* rhombohedral In4Al3Sb6As (space group R3m, no. 160): HSE06 volume of the unit cell (hexagonal axes) 1327 Å³, number of atoms in the cell 42
* monoclinic TiSnO4 (space group P2_1/c, no. 14): rigid-ion Morse (force field) volume of the unit cell 125.9 Å³, number of formula units Z 2, volume per atom 10.49 Å³
* tetragonal TaNb2AsO10 (space group P4mm, no. 99): PBEsol volume of the unit cell 244.9 Å³, number of atoms in the cell 14
* tetragonal Ag2TeI4 (space group I4/m, no. 87): PET-MAD-S 1.6 (machine-learned potential) volume of the unit cell 520.2 Å³, number of formula units Z 2
* Al3Se (space group R-3m): r2SCAN volume of the unit cell (hexagonal axes, 12 atoms) 230.0 Å³
* hexagonal InGaSe3 (space group P6_3/mmc, no. 194): PET-MAD-S 1.6+D3(BJ) (machine-learned potential) volume of the unit cell 245.0 Å³, number of atoms in the cell 10
* tetragonal BeMgSn2As4 (space group I-42m, no. 121): SCAN volume of the unit cell 394.7 Å³, number of formula units Z 2, volume per atom 24.67 Å³
* Cu2Zn3 (space group R-3m): PBEsol volume of the unit cell (hexagonal axes) 188.8 Å³, number of atoms in the cell 15, volume per atom 12.58 Å³
* trigonal CdGe2SnTe5 (space group P3m1, no. 156): rev-vdW-DF2 volume of the unit cell (Z = 1) 258.3 Å³, volume per atom 28.70 Å³
* La2CuSbS5 (space group Ima2): r²SCAN+rVV10 volume of the unit cell (36 atoms) 766.8 Å³
* hexagonal ZrSiC2 (space group P6_3mc, no. 186): PET-OMAD-S (machine-learned potential) volume of the unit cell (8 atoms) 105.9 Å³, volume per atom 13.24 Å³
* PdIn2 (space group P4/mmm): PBEsol volume of the unit cell 62.32 Å³, number of formula units Z 1
* tetragonal AgAlSiTe4 (space group I-4, no. 82): r2SCAN volume of the unit cell (14 atoms) 435.4 Å³, volume per atom 31.10 Å³
* AsO2 (space group Pmna): rev-vdW-DF2 volume of the unit cell (Z = 4) 165.2 Å³
* chalcopyrite ZnSiP2 (space group I-42d, no. 122): PET-MAD-S 1.6 (machine-learned potential) volume of the unit cell (Z = 4) 303.1 Å³
* orthorhombic PbAg2ZrTe4 (space group Cmm2, no. 35): SevenNet-l3i5 (machine-learned potential) volume of the unit cell (16 atoms) 580.5 Å³
* triclinic Sr16BeZn7P16 (space group P1, no. 1): HSEsol volume of the unit cell 980.8 Å³, number of formula units Z 1
* RhIr2Al4 (space group R-3m): SevenNet-l3i5 (machine-learned potential) volume of the unit cell (hexagonal axes, 21 atoms) 318.0 Å³
* wurtzite BeS: r2SCAN volume of the unit cell (Z = 2) 57.98 Å³, volume per atom 14.50 Å³
* tetragonal RuNiGe2 (space group P4/mmm, no. 123): PBE volume of the unit cell (Z = 1) 55.10 Å³
* cubic SrY7 (space group Fm-3m, no. 225): r2SCAN volume of the unit cell 1144 Å³, number of formula units Z 4, volume per atom 35.75 Å³
* orthorhombic LaRu2C2 (space group Fddd, no. 70): r2SCAN volume of the unit cell 564.4 Å³, number of atoms in the cell 40
* tetragonal Ta2RuNi (space group P4/mmm, no. 123): r²SCAN+rVV10 volume of the unit cell (4 atoms) 59.02 Å³
* tetragonal SrCu2P (space group I-4m2, no. 119): r2SCAN volume of the unit cell (Z = 2) 157.7 Å³, volume per atom 19.71 Å³
* tetragonal Ba2YPt4Sn3 (space group P-4m2, no. 115): r2SCAN volume of the unit cell 249.6 Å³, number of formula units Z 1
* trigonal Sr2GeN2F2 (space group P-3m1, no. 164): r2SCAN volume of the unit cell (Z = 1) 131.3 Å³
* monoclinic ZnWO2Cl4 (space group Cm, no. 8): optB86b-vdW volume of the unit cell 356.3 Å³, number of atoms in the cell 16
* tetragonal BaAuMg2Si (space group I4mm, no. 107): PET-OMat-S (machine-learned potential) volume of the unit cell 249.0 Å³, number of atoms in the cell 10
* monoclinic Hg4SSeTe2 (space group Pm, no. 6): PBE volume of the unit cell 262.7 Å³, number of formula units Z 1
* tetragonal LaPdCuGa2 (space group I-4m2, no. 119): r2SCAN volume of the unit cell (Z = 2) 191.4 Å³, volume per atom 19.14 Å³
* Heusler ScAu2In: PBEsol volume of the unit cell 298.9 Å³, number of formula units Z 4, volume per atom 18.68 Å³
* rhombohedral HfSHBr (space group R3m, no. 160): rVV10 volume of the unit cell (hexagonal axes, 12 atoms) 217.6 Å³